Calculated properties

AuCr2Se4 (space group Fd-3m) (at 300 K) was studied in r2SCAN meta-GGA, where its percentage ratio of third-order to harmonic forces under classical thermal sampling equals 20, its 100 × τ$_{4ph}$⁻¹/τ$_{total}$⁻¹ for heat-carrying modes equals 11 and its percentage contribution of tunneling to thermal conductivity equals 5.
Within r2SCAN meta-GGA, PdAlCr4S8 (space group I-4m2) (at 600 K) is found to have a percentage ratio of third-order to harmonic forces under classical thermal sampling of 23, a 100 × τ$_{4ph}$⁻¹/τ$_{total}$⁻¹ for heat-carrying modes of 9 and a percentage contribution of tunneling to thermal conductivity of 5.
Within r2SCAN meta-GGA, SrCu2(TeO3)2Cl2 (space group P21) (at 600 K) is found to have a percentage ratio of third-order to harmonic forces under classical thermal sampling of 25, a 100 × τ$_{4ph}$⁻¹/τ$_{total}$⁻¹ for heat-carrying modes of 14 and a percentage contribution of tunneling to thermal conductivity of 40.
Within r2SCAN meta-GGA, epsilon-VO(PO$_{4}$) (space group No. 9) (at 300 kelvin) is found to have a percentage ratio of third-order to harmonic forces under classical thermal sampling of 13, a 100 × τ$_{4ph}$⁻¹/τ$_{total}$⁻¹ for heat-carrying modes of 13 and a percentage contribution of tunneling to thermal conductivity of 7.